Calculated properties

We ran HSE on ZnInSiN₃ in Cc and found that its conventional cell volume (24 atoms) is 283.8 Å³ and its volume per atom is 11.82 Å³.
When MgLuZn in P6̄2m is calculated with rMS-RPBEl, the cell volume (9 atoms) is 194.8 Å³ and the volume per atom is 21.64 Å³.
We ran PBEsol+D3 on 2H delafossite silver aluminum oxide and found that its volume of the unit cell (Z = 2) is 86.73 Å³.
When CaNiO(AsO₄) in P2₁2₁2₁ is calculated with r²SCAN+U, the unit cell volume is 377.0 Å³ and the number of atoms in the cell is 32.
We ran r²SCAN on ScPd₂Cd in Fm3̄m and found that its unit cell volume (Z = 4) is 277.4 Å³.
We ran GGA-PBEsol on TiAu₂ in I4/mmm and found that its unit cell volume (6 atoms) is 98.53 Å³.
We ran r²SCAN+rVV10 on LiHg₂₂Cd₈CmS₃₂ in P4̄2m and found that its cell volume V (64 atoms) is 1628 Å³.
We ran GGA-PBE on potassium chloride (KCl) and found that its unit cell volume is 259.7 Å³ and its number of formula units Z is 4.
We ran r²SCAN+rVV10 on KCuRhBr6 in C2 and found that its volume of the unit cell (Z = 2) is 528.8 Å³ and its volume per atom is 29.38 Å³.
We ran r²SCAN+rVV10 on RbSrCl₃ in Pnma and found that its unit cell volume (Z = 4) is 600.8 Å³ and its volume per atom is 30.04 Å³.
We ran GGA-PBEsol on Sn2Zn2SSe3 in R3m and found that its conventional cell volume (hexagonal axes) is 642.6 Å³ and its number of formula units Z is 3.
We ran HSE on CaMg₅AlGa in C2/c and found that its cell volume V is 758.6 Å³, its number of atoms in the cell is 32 and its volume per atom is 23.71 Å³.
We ran r²SCAN on copper (Cu) and found that its unit cell volume (4 atoms) is 45.96 Å³.
We ran GGA-PBEsol on CaLa2TiO6 in C2/m and found that its cell volume is 266.4 Å³ and its number of formula units Z is 2.
We ran PET-OMat-S (machine-learned potential) on Fe₅Sn₂Si in Cmmm (remark: not the ground state) and found that its cell volume is 215.2 Å³ and its number of formula units Z is 2.
We ran rigid-ion Morse (force field) on NiO in P42/mmc and found that its cell volume (4 atoms) is 47.24 Å³.
When ZrGeO4 in I41/amd is calculated with SCAN, the volume of the unit cell (Z = 4) is 284.9 Å³.
When ordered CdS₀.₅Te₀.₅ in P3m1 is calculated with GGA-PBEsol, the unit-cell volume (4 atoms) is 117.2 Å³.
We ran HSE on Sr₂Mn₂SnO₈ in C2/m and found that its unit cell volume is 344.5 Å³ and its number of formula units Z is 2.
We ran PET-OMat-S (machine-learned potential) on Pt₂Al₃ in P3̄m1 and found that its unit cell volume (Z = 1) is 81.41 Å³.
When GeSi₂Te₄S₂ in I4̄2d is calculated with r²SCAN, the cell volume V (36 atoms) is 1094 Å³.
When inverse Heusler Mn₂FeAl is calculated with r²SCAN (remark: doubtful), the volume of the conventional unit cell (Z = 4) is 213.5 Å³.
When lithium cyanide (LiCN) in Pmmn is calculated with HSE, the cell volume V is 72.48 Å³, the number of atoms in the cell is 6 and the volume per atom is 12.08 Å³.
We ran r²SCAN+U on LiMo₂O₄ in P2₁ and found that its unit cell volume (Z = 2) is 161.8 Å³.
We ran r²SCAN on IrPd12Pt12Cu7 in P4/mmm and found that its unit-cell volume is 458.9 Å³ and its number of atoms in the cell is 32.
When HfZr5AuSn in Pmm2 is calculated with r²SCAN, the unit cell volume is 171.3 Å³ and the number of atoms in the cell is 8.
When Fe6CoPt in P4/mmm is calculated with r²SCAN, the unit cell volume is 98.01 Å³ and the number of formula units Z is 1.
We ran r²SCAN on Co3Zn2Ga2 in R-3m and found that its unit cell volume (hexagonal axes, Z = 3) is 270.5 Å³.
When Ga3AlN3Sb in Pm is calculated with r²SCAN, the cell volume is 126.0 Å³ and the number of formula units Z is 1.
When Na2Ag2PuTe4 in C2/m is calculated with r²SCAN+rVV10, the cell volume is 508.0 Å³ and the number of atoms in the cell is 18.
When SrMn2Ge2 in I4/mmm is calculated with r²SCAN, the volume of the conventional unit cell is 202.5 Å³ and the number of atoms in the cell is 10.
We ran MACE-MPA-0 (machine-learned potential) on ordered Mg₀.₂₅Zn₀.₇₅O in Pm and found that its cell volume is 98.69 Å³ and its number of atoms in the cell is 8.